| Crystal | Symmetry | Theory | Cell volume [Å³] | Number of formula units Z |
|---|---|---|---|---|
| GeSiO4 | P-421m | MACE-MPA-0 (machine-learned potential) | 106.4 | 2 |